At the r2SCAN+rVV10 level, potassium strontium uranium telluride (K₃Sr₂UTe₆) (No. 12) shows an electron density of states mass of 7.3 m_e, an effective density of conduction states at 300 K of 5e+20 per cm³, a distance to the next conduction band of its spin of 0.00 eV, a hole mass of 4.0 m_e, a hole density of states mass of 6.4 m_e and an effective density of valence states at 300 K of 4.1e+20 per cm³.
At the r2SCAN level, half-Heusler LiInSi shows an electron density of states mass of 0.80 m_e, an effective density of conduction states at 300 K of 1.8e+19 per cm³, a distance to the next conduction band of 0.43 eV, a hole mass of 0.17 m_e, a hole density of states mass of 0.70 m_e and an effective density of valence states at 300 K of 1.5e+19 per cm³.